| Compound | Space group | Theory | Remark | Result |
|---|---|---|---|---|
| YNbCN | P-6m2 | DFT-PBEsol | - | unit-cell volume (Z = 2) 99.35 Å³ |
| Ti4Sr3BaO12 | P4/mmm, No. 123 | r2SCAN+rVV10 | - | unit-cell volume 240.8 Å³; number of formula units Z 1 |
| BaCaSi4O10 | P4/ncc | DFT-r2SCAN | - | unit-cell volume 971.5 Å³; number of formula units Z 4; volume per atom 15.18 Å³ |
| SiBiS3 | P-31m | HSE06+D3 | - | unit-cell volume (10 atoms) 249.8 Å³; volume per atom 24.98 Å³ |
| Cu2MoTi3 | P4/mmm, No. 123 | DFT-r2SCAN | - | unit-cell volume 88.85 Å³; number of formula units Z 1; volume per atom 14.81 Å³ |
| Sr2SeBr2 | P-3m1, No. 164 | r2SCAN+rVV10 | - | unit-cell volume 168.4 Å³; number of atoms in the cell 5 |
| Ru2NdSiC | Cmcm, No. 63 | DFT-PBE | - | unit-cell volume 315.2 Å³; number of formula units Z 4; volume per atom 15.76 Å³ |
| Be4Ni3Co | P4/mmm, No. 123 | DFT-r2SCAN | - | unit-cell volume 68.72 Å³; number of formula units Z 1; volume per atom 8.590 Å³ |
| ZrCuGe | Pnma | DFT-r2SCAN | - | unit-cell volume 193.3 Å³; number of atoms in the cell 12 |
| VZr2Hf3N6 | P3m1, No. 156 | MACE-MPA-0 (machine-learned potential) | - | unit-cell volume 136.7 Å³; number of atoms in the cell 12; volume per atom 11.39 Å³ |
| MnZnO2 | Pna21, No. 33 | DFT-r2SCAN | - | unit-cell volume (16 atoms) 198.4 Å³ |
| zinc-blende InP | F-43m | DFT-r2SCAN | - | unit-cell volume (8 atoms) 206.0 Å³ |
| ZnMg3O4 | R-3m, No. 166 | PET-MAD-S 1.6 (machine-learned potential) | - | unit-cell volume (hexagonal axes) 225.8 Å³; number of atoms in the cell 24; volume per atom 9.409 Å³ |
| Ra3TeSe2 | P-3m1, No. 164 | r2SCAN+rVV10 | - | unit-cell volume (Z = 1) 250.6 Å³ |
| spinel nickel germanate | - | r2SCAN+rVV10 | - | unit-cell volume (Z = 8) 551.4 Å³ |
| face-centered cubic zinc | - | DFT (LDA) | - | unit-cell volume 51.69 Å³; number of atoms in the cell 4; volume per atom 12.92 Å³ |
| PbSbO2Br | I4mm, No. 107 | rev-vdW-DF2 | - | unit-cell volume (Z = 2) 197.6 Å³ |
| tetragonal cesium superoxide | - | DFT-r2SCAN | - | unit-cell volume (6 atoms) 138.2 Å³; volume per atom 23.04 Å³ |
| La8As3Te4S | R-3m, No. 166 | r2SCAN+rVV10 | - | unit-cell volume (hexagonal axes, Z = 3) 1488 Å³ |
| Mo3NbS5Se3 | P3m1 | r2SCAN+D3(BJ) | - | unit-cell volume (Z = 1) 230.0 Å³; volume per atom 19.16 Å³ |
| TiSiO4 (titanium orthosilicate) | F-43m, No. 216 | DFT-r2SCAN | - | unit-cell volume 492.5 Å³; number of atoms in the cell 24 |
| Zn3AuIr2 | P2/m, No. 10 | DFT-PBEsol | doubtful: it relaxed to a cell whose proportions differ from the given one's by over 8% | unit-cell volume (Z = 1) 83.34 Å³; volume per atom 13.89 Å³ |
| MoTe2 (molybdenum ditelluride) | P63mc, No. 186 | SCAN+rVV10 | - | unit-cell volume (Z = 2) 149.3 Å³ |
| CsCl3 | R-3m, No. 166 | DFT-PBEsol | - | unit-cell volume (hexagonal axes) 570.8 Å³; number of atoms in the cell 12 |
| Mg3SbP | R3c, No. 161 | DFT-r2SCAN | - | unit-cell volume (hexagonal axes) 703.2 Å³; number of formula units Z 6 |
| GaB5N3P3 | P-6m2, No. 187 | rev-vdW-DF2 | - | unit-cell volume 158.8 Å³; number of formula units Z 1; volume per atom 13.24 Å³ |
| NpAgNa2Se4 | P2/m, No. 10 | DFT-r2SCAN | - | unit-cell volume 197.1 Å³; number of formula units Z 1 |
| Ac4GeSe3 | I4/mmm, No. 139 | DFT-r2SCAN | - | unit-cell volume 521.3 Å³; number of formula units Z 2 |
| TaCdPbSb | P4/nmm | DFT-r2SCAN | - | unit-cell volume 191.4 Å³; number of formula units Z 2; volume per atom 23.92 Å³ |
| SrMnP2O7 (strontium manganese pyrophosphate) | P21/c, No. 14 | r2SCAN+U | - | unit-cell volume 579.9 Å³; number of formula units Z 4 |
| Lu2H2ClI3 | P3m1, No. 156 | DFT (LDA) | - | unit-cell volume 175.8 Å³; number of formula units Z 1 |
| Na2PtO2 | Immm | r2SCAN+rVV10 | - | unit-cell volume (10 atoms) 133.2 Å³ |